La2Ru2Cu in Immm, #71 was studied in r²SCAN, where its interband ε_2 at 0.5 eV equals 42, its interband ε_2 at 0.75 eV equals 36, its interband ε_2 at 1 eV equals 31, its interband ε_2 at 1.25 eV equals 26, its interband ε_2 at 1.5 eV equals 25 and its interband ε_2 at 2 eV equals 25.
Co2Sb2O5 in P21/c, #14 was studied in r²SCAN+U+rVV10, where its maximum local moment m_max equals 2.53 μB, its J_s equals 0.00 T and its ferromagnetic stabilization energy relative to the lowest competing magnetic order equals -28 meV per magnetic atom.
K4P2S6·4H2O in P21/c, #14 was studied in r²SCAN, where its single-crystal elastic constant C11 equals 31.4 GPa, its single-crystal elastic constant C12 equals 13.4 GPa, its single-crystal elastic constant C13 equals 19.2 GPa, its single-crystal elastic constant C22 equals 33.8 GPa, its single-crystal elastic constant C23 equals 12.8 GPa and its single-crystal elastic constant C33 equals 30.1 GPa.
a MgV2O4(110) slab in I41/a, #88 (terminated by a half layer of Mg over V2O4, pattern: 1 of 2 that end so) was studied in r²SCAN+U, where its local moment on the vanadium atoms nearest the surface equals 1.46 μB.
Within r²SCAN+U, K2Co(H2P2O7)2·2H2O in P-1, #2 is found to have a single-crystal elastic constant C24 of 4.2 GPa, a single-crystal elastic constant C25 of 2.9 GPa, a single-crystal elastic constant C26 of -0.4 GPa, a single-crystal elastic constant C34 of 6.9 GPa, a single-crystal elastic constant C35 of 4.7 GPa and a single-crystal elastic constant C36 of 0.6 GPa.
ordered Ta0.5Nb0.5C in P4/mmm, #123 was studied in r²SCAN, where its total e–ph coupling constant equals 0.98, its Σλ_ν/λ for the three lowest phonon branches (ν = 1–3) equals 44 %, its superconducting T_c equals 14 K, its T_c^aniso equals 14 K, its critical temperature T_c estimated with McMillan's equation equals 15 K and its critical temperature T_c estimated with the Allen–Dynes equation equals 16 K.
NaRhBr6 in R-3, #148 was studied in LDA (remark: doubtful: it includes the strain energy of another functional's geometry), where its ΔE_f equals -0.81 eV atom⁻¹.
RbCeF4 in Pnma, #62 was studied in r²SCAN+U, where its calculated energy gap equals 1.96 eV.
CaRhZn11 in C2/m, #12 was studied in r²SCAN, where its avg. Bader vol. (Ca) equals 13.6 Å3, its avg. Bader vol. (Rh) equals 18.9 Å3 and its avg. Bader vol. (Zn) equals 15.2 Å3.
Co3RuNi4Si4 in Cc was studied in r²SCAN+rVV10 (remark: doubtful: it includes the strain energy of another functional's geometry), where its ΔE_f equals -0.42 eV atom⁻¹.
K2Zn3SnAs4 in Cm, #8 was studied in HSE06, where its calculated E_g (direct) equals 0.23 eV, its calculated band-gap energy (incl. SOC) equals 0.17 eV and its calculated E_g^dir (with SOC) equals 0.17 eV.
Within r²SCAN + SOC, RbInSnCl4 in I4mm, #107 is found to have a SOC-corrected r2SCAN band gap of 1.49 eV.
Within r²SCAN, Y3Cu5Al6 in Pmmn, #59 is found to have a ΔE_f of -0.45 eV atom⁻¹.
Within r²SCAN, Fe11CoB24 in Cmc21, #36 is found to have a shear modulus of 242 GPa and a Young's modulus of 583 GPa.
CaBe4CN2 in P-3m1, #164 was studied in r²SCAN, where its K_0 equals 169 GPa.
BaSnS2 in Pmn21, #31 was studied in HSE06, where its calculated energy gap equals 1.38 eV. In experiments on BaSnS2 (monoclinic, P21/c), the band gap is 2.4 eV.
Rb2NaMnF6 in I4/mmm was studied in HSE06, where its calculated energy gap equals 3.52 eV.
C10H9N3OS in P-1, #2 was studied in r²SCAN+rVV10, where its avg. Bader vol. (C) equals 9.9 Å3, its avg. Bader vol. (H) equals 5.1 Å3, its avg. Bader vol. (O) equals 16.5 Å3, its avg. Bader vol. (N) equals 12.8 Å3 and its avg. Bader vol. (S) equals 31.8 Å3.
Rb2PbCl4F2 in C2/m, #12 was studied in r²SCAN+rVV10 shifted to the HSE06 gap, where its RI (long-wavelength limit) equals 1.75, its electronic part of the relative permittivity (ε_el) equals 3.06, its refractive index n (λ = 589 nm) equals 1.80, its optical anisotropy Δn in the long-wavelength limit equals 0.158, its birefringence at a wavelength of 589 nm equals 0.198 and its constringence equals 19.
Within r²SCAN+rVV10 with HSE06 band edges, interstitial Sb in tetradymite-type Sb2Te2Se in R-3m (remark: further charges may be stable) is found to have a (3+/2+) defect level above the top of the valence band of 0.34 eV, a (3+/2+) defect level below the bottom of the conduction band of 0.01 eV, a (2+/+) defect level above the top of the valence band of 0.34 eV, a (2+/+) defect level below the bottom of the conduction band of 0.00 eV, a (+/0) defect level above the top of the valence band of 0.34 eV and a (+/0) defect level below the bottom of the conduction band of 0.00 eV.
CaPtIrO6 in P-31c (at 600 K) was studied in r²SCAN, where its cutoff frequency for 50% of the phonon heat transport in 100 nm grains equals 92 1/cm and its cutoff frequency for 90% of the phonon heat transport in 100 nm grains equals 170 1/cm.
Sc3RuAl3Ge2 in P-62m was studied in r²SCAN, where its interband ε_2 at 3 eV equals 21 and its interband ε_2 at 5 eV equals 11.
CsHSeO3 in P-1, #2 was studied in r²SCAN, where its EFG tensor eigenvalue V_zz for Cs equals -4.77 ×10²¹ V/m², its cesium electric field gradient (EFG) asymmetry parameter equals 0.98, its magnitude of the Cs quadrupole coupling constant equals 0.395 MHz, its position of the highest-frequency peak in the cesium NQR spectrum equals 0.076 MHz, its EFG tensor eigenvalue V_zz for H equals 2.86 ×10²¹ V/m² and its hydrogen electric field gradient (EFG) asymmetry parameter equals 0.14.
Within r²SCAN+rVV10, La5P4Te in Immm, #71 is found to have a shear modulus of 44.4 GPa, a Young's modulus of 111 GPa, a negative ratio of transverse to axial strain of 0.25, a density of 5.46 g/cc, a modulus of hydrostatic compression of 74.6 GPa and an elastic anisotropy (universal index) of 0.96.
Within r²SCAN, Sr2LaCu2GaO7 in Ima2, #46 is found to have a vibrational Helmholtz free energy at 50 K of 53 meV/atom, a vibrational Helmholtz free energy at 100 K of 51 meV/atom, a vibrational Helmholtz free energy at 200 K of 39 meV/atom, a vibrational Helmholtz free energy at 298 K of 18 meV/atom, a vibrational Helmholtz free energy at 600 K of -83 meV/atom and a vibrational Helmholtz free energy at 1000 K of -275 meV/atom.
Mg2EuAs2 in P-3m1, #164 (ε_biax = -1.5% in the (0001) plane) was studied in CHGNet 0.3.0 (machine-learned potential), where its strain energy per atom equals 2.625 meV/atom and its mean in-plane stress σ_∥ (positive = tensile) equals -1.166 GPa.
Within r²SCAN, the magnesium interstitial in ScZrN in P-6m2, #187 (remark: with the framework broken) is found to have a Mg–host binding energy for a single guest atom of -0.61 eV.
PbCdO3 in Pnma, #62 was studied in r²SCAN, where its avg. Bader vol. (Pb) equals 13.6 Å3, its avg. Bader vol. (Cd) equals 14.6 Å3 and its avg. Bader vol. (O) equals 12.9 Å3.
MgSc2CAs in P4/mmm, #123 was studied in r²SCAN, where its lowest q = 0 optical phonon frequency ν_opt (minus sign if imaginary) equals 101.1 1/cm.
AgCuIn2Te4 in I-4, #82 was studied in r²SCAN+rVV10, where its vibrational Helmholtz free energy at 50 K equals 19 meV/atom, its vibrational Helmholtz free energy at 100 K equals 11 meV/atom, its vibrational Helmholtz free energy at 200 K equals -19 meV/atom, its vibrational Helmholtz free energy at 298 K equals -61 meV/atom, its vibrational Helmholtz free energy at 600 K equals -232 meV/atom and its vibrational Helmholtz free energy at 1000 K equals -519 meV/atom.
Cd deposited on ZnSe (001) was studied in r²SCAN with HSE06 band edges (remark: this method failed a lab check: a barrier's change between two contacts on one III–V crystal; this method failed a lab check: a barrier's change between two nitrides or other such compounds on Si or Ge), where its n-SBH equals 1.07 eV and its p-SBH equals 1.22 eV.
Within LDA, BaInVF6 in P3m1, #156 (magnetic ordering: UUD) is found to have a max. atomic spin moment m_s of 1.799 μB and an E − E(FM start) of 5.733 meV per V atom.